Calculated properties

K2MgPbTe4 in No. 121 was studied in r2SCAN, where its cell volume V equals 564.6 Å³, its number of formula units Z equals 2 and its volume per atom equals 35.29 Å³.
Hf2ZrAl in No. 194 was studied in r2SCAN, where its unit cell volume equals 171.1 Å³ and its number of atoms in the cell equals 8.